Computed values

r2SCAN+SOC gives CaIrSn (P4/nmm) a conventional cell volume (6 atoms) of 138.6 Å³.
PBE+U gives SnSiO4 (C2) a conventional cell volume (24 atoms) of 423.2 Å³.
PET-OMat-S+D3(BJ) (machine-learned potential) predicts that Y2Sc3N5 (R-3m) has a conventional cell volume (hexagonal axes) of 374.1 Å³ and a number of formula units Z of 3.
B3LYP predicts that Sn12Ge11SeO48 (P2/m) has a conventional cell volume (Z = 1) of 792.7 Å³.
MACE-MPA-0 (machine-learned potential) gives rutile-type vanadium difluoride a conventional cell volume of 78.16 Å³ and a number of formula units Z of 2.
GGA-PBEsol gives PtAu (R-3m) a conventional cell volume (hexagonal axes, Z = 3) of 96.14 Å³ and a volume per atom of 16.02 Å³.
r2SCAN+D4 predicts that Ba2InO4 (I4/mmm) has a conventional cell volume (14 atoms) of 235.0 Å³.
r²SCAN gives YAu3Zn2 (P63/mmc) a conventional cell volume (Z = 2) of 222.2 Å³.
GGA-PBEsol predicts that Ag2AlGaS4 (I-4) has a conventional cell volume of 332.7 Å³, a number of formula units Z of 2 and a volume per atom of 20.79 Å³.
r2SCAN+rVV10 gives Heusler Ru2HfSn a conventional cell volume (16 atoms) of 260.0 Å³ and a volume per atom of 16.25 Å³.
GGA-PBEsol gives ordered In0.4Ga0.6P0.2Sb0.8 (R3m) a conventional cell volume (hexagonal axes, 30 atoms) of 875.2 Å³.
r²SCAN predicts that ordered Rb0.5Na0.5GeI3 (P1) has a conventional cell volume of 804.6 Å³ and a number of atoms in the cell of 20.
MACE-MPA-0 (machine-learned potential) predicts that silicon(IV) oxide (C2) has a conventional cell volume (Z = 8) of 355.4 Å³.
AM05 predicts that HoPt3 (Pm-3m) has a conventional cell volume of 65.92 Å³ and a number of atoms in the cell of 4.
PET-OMat-S+D3(BJ) (machine-learned potential) gives LiZnP (F-43m) a conventional cell volume of 179.4 Å³ and a number of atoms in the cell of 12.
r²SCAN predicts that Hf2Zr6C5O4 (C2/m) has a conventional cell volume (Z = 2) of 442.0 Å³.
r²SCAN predicts that Ta49Si23 (P422) has a conventional cell volume of 1163 Å³, a number of atoms in the cell of 72 and a volume per atom of 16.15 Å³.
r²SCAN gives Sn2ZrHfO6 (R3m) a conventional cell volume (hexagonal axes) of 435.9 Å³ and a number of formula units Z of 3.
PET-OMat-S (machine-learned potential) gives LiNbO3-type manganese metastannate a conventional cell volume (hexagonal axes, 30 atoms) of 369.3 Å³.
r²SCAN predicts that ordered K0.5Rb0.5CdCoCl6 (C2) has a conventional cell volume (36 atoms) of 999.4 Å³ and a volume per atom of 27.76 Å³.
optB88-vdW predicts that indium(II) telluride (R3m) has a conventional cell volume (hexagonal axes) of 452.3 Å³, a number of formula units Z of 6 and a volume per atom of 37.69 Å³.
r²SCAN predicts that strontium disilicide (P6/mmm) has a conventional cell volume (3 atoms) of 68.28 Å³.
GFN1-xTB (tight binding) gives ordered Sn0.5Ge0.5 (P63mc) a conventional cell volume of 113.1 Å³ and a number of atoms in the cell of 4.
r2SCAN+rVV10 predicts that CaPbHf2O6 (Imm2) has a conventional cell volume (Z = 2) of 265.5 Å³.
rev-vdW-DF2 gives Ge2SSe (Pm) a conventional cell volume of 356.2 Å³, a number of atoms in the cell of 16 and a volume per atom of 22.26 Å³.
GGA-PBE gives germanium-II a conventional cell volume of 77.28 Å³, a number of atoms in the cell of 4 and a volume per atom of 19.32 Å³.
r²SCAN predicts that PtMnSi (F-43m) has a conventional cell volume of 197.9 Å³ and a number of formula units Z of 4.
r²SCAN gives YRhGeH2 (P63/mmc) a conventional cell volume (10 atoms) of 127.4 Å³ and a volume per atom of 12.74 Å³.
r²SCAN gives Y3Pd4 (R-3) a conventional cell volume (hexagonal axes, 42 atoms) of 864.4 Å³.
r²SCAN predicts that YScCr2O8 (I-4m2) has a conventional cell volume of 297.0 Å³ and a number of atoms in the cell of 24.
r2SCAN+rVV10 gives GeSiH3 (P-3) a conventional cell volume of 133.4 Å³ and a number of atoms in the cell of 10.
PET-OMAD-S (machine-learned potential) gives GaBP2 (P3m1) a conventional cell volume of 62.04 Å³ and a number of atoms in the cell of 4.